Simulation summary

We ran r2SCAN+rVV10 on barium indium uranium sulfide (Ba₂InUS₆) (P2₁/c) and found that its sizes of spin moments (with spin-orbit coupling, U) is 1.07 μB.
We ran GW (G₀W₀@HSE06) on L21 Ru₂TiSi and found that its calculated least direct gap is 1.05 eV, its quasiparticle weight at valence top is 0.79, its quasiparticle weight at conduction bottom is 0.76 and its calculated least direct gap with spin-orbit coupling is 1.02 eV.
We ran r2SCAN+rVV10 on Ca₅Sb₂Te₂ (Cmce) (absolute temperature 600 K) and found that its frequency below which heat is carried (50%) is 35 cm-1 and its frequency below which heat is carried (90%) is 111 cm-1.
We ran r2SCAN on the (114) surface plane of Ta₃Mo intermetallic (Immm) and found that its work function is 4.10 eV.